ScHfGe [I4/mmm] by r2SCAN → unit-cell volume 243.7 Å³, number of formula units Z 4
TiPtS2Se2 [#6] by SevenNet-l3i5+D3(BJ) (machine-learned potential) → unit-cell volume (6 atoms) 115.9 Å³, volume per atom 19.31 Å³
CaNiAgSi2 [#119] by HSE06 → unit-cell volume 171.4 Å³, number of formula units Z 2
NiGe (nickel germanide) [#141] by PBEsol → unit-cell volume (8 atoms) 100.6 Å³, volume per atom 12.58 Å³
MnCo3Ga2 [#65] by r2SCAN → unit-cell volume (Z = 2) 141.2 Å³
Mn2FeSi [#216] by r2SCAN → unit-cell volume (16 atoms) 180.6 Å³, volume per atom 11.29 Å³
Hg7S2Se2Te3 [#160] by PBEsol → unit-cell volume (hexagonal axes, 42 atoms) 1273 Å³
Mg2CdZnTe4 [#25] by r2SCAN → unit-cell volume (8 atoms) 262.2 Å³, volume per atom 32.78 Å³
LaLuTa2O8 [#5] by MACE-MPA-0 (machine-learned potential) → unit-cell volume 311.9 Å³, number of atoms in the cell 24
MoMnPb4 [#180] by PBE → unit-cell volume (Z = 3) 423.0 Å³
WTa2Ru5 [#42] by PBEsol → unit-cell volume 470.2 Å³, number of atoms in the cell 32, volume per atom 14.69 Å³
Pt2PdNiSi4 [#6] by revPBE → unit-cell volume 118.2 Å³, number of atoms in the cell 8
LaNdAl2O2Se4 [#8] by PBEsol → unit-cell volume 366.0 Å³, number of atoms in the cell 20
GeSi3 [#156] by rSCAN → unit-cell volume (4 atoms) 82.86 Å³
CaAu5Ga2 [#71] by r2SCAN → unit-cell volume 314.9 Å³, number of formula units Z 2
Ca3LaIn2 [#26] by r2SCAN → unit-cell volume (12 atoms) 392.6 Å³, volume per atom 32.72 Å³